First-principles data

Q: What does HSE06 give for the (101) tetragonal In2TeS4 surface (I4/m) (outermost layer S, subsurface In, S and Te, from the bulk band edges)?
A: The E_vac − E_VBM is 6.44 eV.

Task: estimate the r2SCAN result for Ag4SF2 (P21/m).
Answer: ΔE_f -0.69 eV/atom

Task: estimate the rVV10 result for SrBi4O6Br2 (I4/mmm).
Answer: atomic volume 19.8 Å³/atom

Q: What does r2SCAN give for cubic BaYMg4 (F-43m)?
A: The bulk modulus is 32 GPa.

Task: estimate the r2SCAN result for orthorhombic La3Ag2Al9 (Immm).
Answer: 5d orbital population per La atom (occupied states) 2.4, mean energy of the filled lanthanum 5d states measured from the Fermi level -2.17 eV, 4f orbital population per La atom (occupied states) 0.1, mean energy of the filled lanthanum 4f states measured from the Fermi level -1.73 eV, 4d orbital population per Ag atom (occupied states) 9.7 and mean energy of the filled silver 4d states measured from the Fermi level -5.73 eV

Task: estimate the r2SCAN result for orthorhombic NiAgCu12Ge2 (Imm2).
Answer: ΔE_f 0.03 eV/atom

Task: estimate the r2SCAN result for orthorhombic YIrGa4 (Cmcm).
Answer: shear modulus 45.8 GPa, Young's modulus E 120 GPa, Poisson's ratio σ 0.31, mass density 8.64 g cm⁻³, bulk modulus 103 GPa and universal elastic anisotropy (A_U) 0.56

Q: What does r2SCAN with spin–orbit coupling give for rhombohedral Sb2TeSe2 (R-3m)?
A: The valence-band spin splitting is 0.00 meV, the valence-band spin-splitting constant is 0.00 eV Å, the conduction-band spin splitting Δ_c is 0.00 meV and the k-linear conduction-band spin-splitting coefficient is 0.00 eV Å.

Q: What does r2SCAN give for orthorhombic Ti3NiC (Cmcm)?
A: The interband contribution to ε_2 at 0.5 eV is 73, the interband contribution to ε_2 at 0.75 eV is 50, the interband contribution to ε_2 at 1 eV is 38, the interband contribution to ε_2 at 1.25 eV is 38, the interband contribution to ε_2 at 1.5 eV is 29 and the interband contribution to ε_2 at 2 eV is 16.

Q: What does r2SCAN give for the (11-2) surface of Cu3GaAl2Se6 (C2) (ending in 3 Se over Ga2Al, 3 Se and 3 Al, from the bulk band edges)?
A: The E_vac − E_CBM is 4.16 eV.

Task: estimate the r2SCAN+U result for triclinic Fe10O9F11 (P1).
Answer: 3d orbital population per Fe atom (occupied states) 5.7, centroid of the occupied Fe 3d PDOS (E_VBM = 0) -6.53 eV, 2p orbital population per O atom (occupied states) 5.2, centroid of the occupied O 2p PDOS (E_VBM = 0) -3.68 eV, 2p orbital population per F atom (occupied states) 5.7 and centroid of the occupied F 2p PDOS (E_VBM = 0) -5.67 eV

Task: estimate the r2SCAN+U result for cubic Cs2CoF6 (Fm-3m) (remark: without LO-TO splitting).
Answer: highest Γ-point phonon frequency 633 cm-1